Computed values

Within r2SCAN, AsNb$_{3}$Se$_{3}$ (space group No. 176) is found to have a unit-cell volume (Z = 2) of 304.6 Å³ and a volume per atom of 21.76 Å³. Within MACE-MPA-0 (machine-learned potential), CdPd$_{2}$Pt$_{5}$ (space group No. 139) is found to have a unit-cell volume (16 atoms) of 254.7 Å³.